Calculated properties

Calculations on RuInSr₂O₆ (space group P2₁/c, No. 14) with r2SCAN meta-GGA yield an electron band mass of 3.60 m₀.
With r2SCAN meta-GGA, we obtain for Y3Ga5SiO14 (space group P3) (remark: without LO-TO splitting) an ω_max(Γ) of 940 cm-1.
With r2SCAN+U, we obtain for BaNi2SiO6 (space group C2/m) (remark: the magnetic order is undecided) a largest site-resolved magnetic moment of 1.67 Bohr magnetons, a volume magnetization μ0M of 0.10 T, a modulus of the electron spin polarization P(EF) of 8 % and an energy advantage of parallel spin alignment over the best alternative arrangement of 0.0 meV per magnetic atom.
Calculations on P_As in AlGaAsSb (space group P-4m2, No. 115) (substitution level 1/8) with r2SCAN meta-GGA yield a lattice parameter a of 4.181 Å, a c of 11.76 Å, a ⟨d⟩ from the doped site to its 4 NNs of 2.431 Å and an atomic volume change ΔΩ/Ω0 of -0.698 %.